First-principles data

According to PBEsol+DMFT, Cu4 Ni2 Sc1 in I4/mmm has a γ of 10.836 mJ/(mol K²).

According to PBEsol+DMFT, C5 Hf2 Nb2 W1 in R3m (biaxially strained by -0.8% in the (0001) plane) has a γ of 6.47 mJ/(mol K²).

According to r2SCAN+rVV10, amorphous Ge29Sb7Te64 (remark: a learned potential made the glass) has a vibrational entropy (300 K) of 5.71 k_B per atom and a zero-point vibrational energy of 19.7 meV/atom.

At the r²SCAN level, Ca1 Pd2 Si2 in I4/mmm shows a hull distance of 0.0 meV/atom, a cohesive energy per atom of 4.74 eV atom⁻¹, a density of states at the Fermi level of 0.51 per eV per atom, an unenhanced Sommerfeld coefficient γ of 6.00 mJ/(mol K²) and a crystallographic density Dx of 5.91 g/cm^3.

At the r²SCAN level, La2 Mg17 in P63/mmc shows a hull distance of 0.0 meV/atom, a cohesive energy per atom of 2.04 eV atom⁻¹, a density of states at the Fermi level of 0.43 per eV per atom, an unenhanced Sommerfeld coefficient γ of 19.2 mJ/(mol K²) and a crystallographic density Dx of 2.44 g/cm^3.

According to PBEsol+DMFT, Cd1 Co2 Ga1 Ir2 Ti2 in P-4m2 has a γ of 12.184 mJ/(mol K²).

At the PBEsol+DMFT level, Ga2 Hf2 Nb1 in P4/mbm shows a γ of 10.975 mJ/(mol K²).

According to PBEsol+DMFT, Ti4Co in I4/m has a γ of 19.575 mJ/(mol K²).

At the r²SCAN level, Ga1 Mg4 Sn5 in P4/mmm shows a hull distance of 145 meV/atom, a cohesive energy per atom of 2.61 eV atom⁻¹, a density of states at the Fermi level of 0.37 per eV per atom, an unenhanced Sommerfeld coefficient γ of 8.7 mJ/(mol K²), a crystallographic density Dx of 5.39 g/cm^3 and a DFT+SOC formation energy of -0.013 eV atom⁻¹.

At the r²SCAN level, As4 Be2 Ge1 Si1 in I-4 shows an entropy of lattice vibrations at 50 K of 14.4 J/(mol K), an entropy of lattice vibrations at 100 K of 53.6 J/(mol K), an entropy of lattice vibrations at 200 K of 131.2 J/(mol K), an entropy of lattice vibrations at 298 K of 192.8 J/(mol K), an entropy of lattice vibrations at 600 K of 318.4 J/(mol K) and an entropy of lattice vibrations at 1000 K of 417.6 J/(mol K).

According to PBEsol+DMFT, the (100) surface of CoTi2S4 in C2/m (16.4 Å film) has a γ of 23.352 mJ/(mol K²).

At the r²SCAN level, Ge1 La6 Mg23 in Fm-3m shows a hull distance of 0.0 meV/atom, a cohesive energy per atom of 2.42 eV atom⁻¹, a density of states at the Fermi level of 0.65 per eV per atom, an unenhanced Sommerfeld coefficient γ of 45.6 mJ/(mol K²) and a crystallographic density Dx of 3.08 g/cm^3.

At the r²SCAN level, Al1 Cu1 Ni1 Ti1 in F-43m shows a softest optical mode frequency at q = 0 (negative if unstable) of 136.2 1/cm, an average linear CTE at room temperature of 10.81 ppm/K, a heat-capacity-weighted average of the mode Grüneisen parameters at room temperature of 1.802, a CP(T = 300 K) of 93.84 J/(mol K) and an entropy S at T = 298.15 K of 116.44 J/(mol K).

According to r²SCAN, Cr3 Mg2 Ni1 S8 in R-3m has a heat capacity at constant volume (50 K) of 46 J/(mol K), a heat capacity at constant volume (100 K) of 147 J/(mol K), a heat capacity at constant volume (200 K) of 266 J/(mol K), a heat capacity at constant volume (298 K) of 307 J/(mol K), a heat capacity at constant volume (600 K) of 337 J/(mol K) and a heat capacity at constant volume (1000 K) of 344 J/(mol K).

At the PBEsol+DMFT level, Ba2CaRuO6 in Fm-3m (remark: not the ground state) shows a γ of 53.54 mJ/(mol K²).

According to r²SCAN, P5 Y6 in C2/m has a hull distance of 0.0 meV/atom, a cohesive energy per atom of 5.50 eV atom⁻¹, a density of states at the Fermi level of 0.24 per eV per atom, an unenhanced Sommerfeld coefficient γ of 6.2 mJ/(mol K²) and a crystallographic density Dx of 4.24 g/cm^3.